Compound; Space group; System; Theory; Remark; Result
La2Ni4BiSb3; P-4m2; -; DFT-r2SCAN; -; "La-site Vzz 2.43 ×10²¹ V/m²; asymmetry parameter of the electric field gradient at La 0.31; magnitude of CQ(La) 12.1 MHz; highest La NQR frequency 2.57 MHz; Bi-site Vzz -48.8 ×10²¹ V/m²; asymmetry parameter of the electric field gradient at Bi 0.00"
Bi1 O7 Sm3; Cmcm; -; DFT-r2SCAN; -; "mh* (∥ a) 0.88 mₑ; effective hole mass parallel to b 3.3 mₑ; mh* along c 5.7 mₑ"
K4(O2)6Cl; Im-3; -; DFT-r2SCAN; -; net spin moment 0.06 μB per atom
Ca1 Ge2 Ni1 Si1; I4mm; -; DFT-r2SCAN; -; "optical absorption per unit volume of a small spherical particle in water between 400 and 700 nm 12 μm²/μm³; optical absorption per unit volume of a small spherical particle in water between 700 and 1350 nm 5.6 μm²/μm³"
Bi12 O20 Sn1; I23; -; DFT-r2SCAN; -; "electronic part of the relative permittivity (εel) 5.72; ionic contribution to the dielectric constant 33.7; RI 2.39; Δn 0.000; normal-incidence reflectance below the band gap 0.168; electronic polarizability αe 78.8 Å³ per formula unit"
La1 N1 O2 Zr1; I2_12_12_1; -; DFT-r2SCAN; doubtful: two programs disagree under PBEsol; formation enthalpy -3.06 eV atom⁻¹
Br4 Cl2 Ga2 Zr1; C2/m; -; r2SCAN+rVV10; -; "effective electron mass in the b direction 0.82 mₑ; electron effective mass perpendicular to the bc plane 1.6 mₑ; electron effective mass along the c axis 5.1 mₑ"
magnesium chloride/WSTe van der Waals heterostructure; -; -; HSE06 with r2SCAN's spin-orbit shift; -; "calculated Eg(WSTe) 1.65 eV; calculated Eg(MgCl2) 7.44 eV"
Li2 Mn1 O8 Ra1 V2; P-3; -; DFT-HSE06; -; maximum magnitude of the atomic-sphere moment μ(Mn) 4.26 μB
La2S3; Pnma; at 300 K; r2SCAN+rVV10; -; "cutoff frequency for 50% of the phonon heat transport in 100 nm grains 65 cm^-1; cutoff frequency for 90% of the phonon heat transport in 100 nm grains 136 cm^-1"
Sn3Ba/amorphous hafnium oxide interface; -; -; r2SCAN with HSE06 band edges; "a learned potential made the glass; doubtful"; hole barrier height 4.43 eV
Fe1 Rh2 Si1; Cmcm; -; DFT-r2SCAN; -; "nearest-neighbour bond length d(Rh–Si) 2.38 Å; nearest-neighbour bond length d(Rh–Fe) 2.64 Å"